Calculations on Y4PdCu2Zn [R-3m] with SevenNet-l3i5 (machine-learned potential) yield a unit-cell volume (hexagonal axes, 24 atoms) of 522.6 Å³ and a volume per atom of 21.77 Å³.
Calculations on zinc-blende silver bromide with PBE+D3 yield a unit cell volume (8 atoms) of 238.8 Å³.
With PBE, we obtain for hafnia [P42/nmc, no. 137] a cell volume of 67.96 Å³, a number of atoms in the cell of 6 and a volume per atom of 11.33 Å³.
With r2SCAN+rVV10, we obtain for AgAl4InSe8 [C2, no. 5] a volume of the unit cell (Z = 2) of 706.7 Å³.
Calculations on CaRhSiN [P4/nmm] with HSE06 yield a conventional cell volume (Z = 2) of 124.6 Å³.
With r2SCAN, we obtain for Ag2CaF8In [P2/m, no. 10] a volume of the unit cell of 159.7 Å³ and a number of formula units Z of 1.
Calculations on Cl2Sr2Te [R-3m, no. 166] with SCAN+rVV10 yield a unit cell volume (hexagonal axes) of 499.5 Å³ and a number of atoms in the cell of 15.
Calculations on Be2SeTe [R3m, no. 160] with vdW-DF-cx yield a unit-cell volume (hexagonal axes) of 237.6 Å³ and a number of formula units Z of 3.